DFT results

SrPb3Sn2Se6 (space group C2/m)
functional: r2SCAN+rVV10
theoretical minimum direct band gap with spin-orbit coupling: 0.38 eV

Pb6(BP4O16)(PO4) (space group P-4)
functional: DFT-r2SCAN
theoretical minimum direct band gap with spin-orbit coupling: 3.89 eV

Ag2SiTe3 (space group Cc)
functional: r2SCAN+rVV10
theoretical minimum direct band gap with spin-orbit coupling: 0.56 eV